We ran DFT (PBE) on PtSnSe (P2_13) and found that its cell volume V (12 atoms) is 257.5 Å³ and its volume per atom is 21.46 Å³. When Y2Cu3Al (Cm) is calculated with MACE-MPA-0 (machine-learned potential), the cell volume V is 226.7 Å³, the number of atoms in the cell is 12 and the volume per atom is 18.89 Å³. When SnSi3 (P-6m2) is calculated with DFT (r2SCAN), the cell volume V (8 atoms) is 187.9 Å³. When Ti8MoWIr6 (I4/mmm) is calculated with DFT (r2SCAN), the cell volume V is 484.3 Å³ and the number of formula units Z is 2. We ran DFT (PBE) on Ru2Ni3Sn2 (Pnma) and found that its cell volume V is 427.3 Å³ and its number of formula units Z is 4. When Zn3ScAlS6 (R3m) is calculated with rVV10, the cell volume V (hexagonal axes, Z = 3) is 686.6 Å³. When GaAlAsSb (P3m1) is calculated with DFT (LDA), the cell volume V is 99.61 Å³ and the number of formula units Z is 1. We ran DFT (PBEsol) on Mg5SeTe4 (I-4) and found that its cell volume V (20 atoms) is 635.9 Å³ and its volume per atom is 31.80 Å³. When AgZnCdTlS4 (C2) is calculated with PET-OMat-S+D3(BJ) (machine-learned potential), the cell volume V is 378.6 Å³ and the number of formula units Z is 2. We ran MACE-MPA-0 (machine-learned potential) on NiFe (P4mm) and found that its cell volume V (6 atoms) is 68.73 Å³. We ran r²SCAN+rVV10 on RaSr2P2 (P-3m1) and found that its cell volume V (5 atoms) is 175.8 Å³. When NaScPd6O8 (Pm-3) is calculated with SevenNet-l3i5 (machine-learned potential), the cell volume V is 194.1 Å³ and the number of formula units Z is 1.